DFT results

1. magnesium scandium tin oxide (MgSc2SnO6) (P-6m2, #187): r²SCAN0 calculated smallest direct gap 3.562 eV
2. Sr4SiP4 (P42/nmc): r²SCAN+rVV10 rms displacement at 298 K (Sr, c) 0.101 Å, rms displacement at 298 K (Sr, perpendicular to c) 0.097 Å, rms displacement at 298 K (Si, c) 0.080 Å, rms displacement at 298 K (Si, perpendicular to c) 0.084 Å, rms displacement at 298 K (P, c) 0.098 Å, rms displacement at 298 K (P, perpendicular to c) 0.092 Å
3. calcium silver nickel nitride (Ca2AgNiN2) (Pmmm, #47): DFT (r2SCAN) unscreened plasma energy of free electrons 3.25 eV, least unscreened plasma energy over polarisations 0.75 eV, lowest plasmon 10.98 eV, interband onset 1.10 eV, sunlight absorbed by an opaque piece 63 %, daylight through a 10 nm film 60 %
4. V6ZnGa intermetallic (Amm2, #38): DFT (r2SCAN) log moment slope with log volume 8.31, hydrostatic bulk modulus 151 GPa
5. Na5Au3 intermetallic (I4/mcm, #140): DFT (r2SCAN) resistivity times mean free path along worst axis 29.2 ×10⁻¹⁶ Ω m²
6. rhodium(III) fluoride (R-3c, #167), V_F, in the growth that favours it most: r²SCAN with HSE06 band edges formation energy with Fermi level at valence band top (charge +1) 0.90 eV, formation energy with Fermi level at valence band top (charge 0) 1.92 eV, formation energy with Fermi level at valence band top (charge -1) 3.87 eV
7. Ni4Cu7Zn intermetallic (P6_3, #173), (0001) slab: DFT (r2SCAN) (remark: on the NiCuZn side of (0001), next to Ni) barrier to splitting adsorbed H2 in r2SCAN 0.10 eV, transition-state energy for splitting H2 in r2SCAN -0.39 eV
8. La4AgZn2Al intermetallic (R-3m, #166), Ga_Al, 1 in 4: hybrid DFT (HSE06) density of states within about 0.4 eV of the Fermi level 0.778 states/eV per atom
9. ruthenium tetraoxide (C2/c, #15), -3% biaxial strain in the (100) plane, other dimensions held: G0W0+BSE energy of the lowest bright exciton 3.726 eV
10. GaSiAsSe (P3m1, #156), at 300 K: r²SCAN+rVV10 median speed (heat carriers along the worst direction) 1.1 km/s, median lifetime (heat carriers along the worst direction) 94 ps
11. LaCo2Al5 intermetallic (Immm, #71): DFT (r2SCAN) mean Bader basin volume (La) 22.4 Å³, mean Bader basin volume (Co) 29.5 Å³, mean Bader basin volume (Al) 10.8 Å³
12. iron palladium antimonide (FePd3Sb8) (R-3, #148): DFT (r2SCAN) sizes of spin moments (with spin-orbit coupling, Fe) 2.38 μB